First-principles data

Au3YLa (Cmcm) by r²SCAN => unscreened plasma energy of free electrons 3.50 eV, least unscreened plasma energy over polarisations 2.73 eV, lowest plasmon 11.95 eV, plasmonic quality −ε1/ε2 at 633 nm 0.74, sunlight absorbed by an opaque piece 38 %, daylight through a 10 nm film 40 %
Rh2Se (Cmcm) by r2SCAN+rVV10 => permittivity at 633 nm (ε1) 1.1, permittivity at 633 nm (ε2) 24
SnGe (Cm) by r²SCAN => lowest optical phonon at the zone centre (negative if imaginary) 31.91 cm⁻¹
CaHf4(PO4)6 (R-3) by HSE => calculated band gap 6.86 eV